DFT results

* 1T-VTe2 (P-3m1): vdW-DF-C09 volume of the unit cell 74.61 Å³, number of atoms in the cell 3
* B6GaTa2Zr2 (P-6m2): r2SCAN volume of the unit cell 123.3 Å³, number of atoms in the cell 11